formula & symmetry & method & volume of the conventional unit cell [Å³] & number of atoms in the cell \\
\hline
L10 MnNi & P4/mmm & DFT (r2SCAN) & 23.97 & 2 \\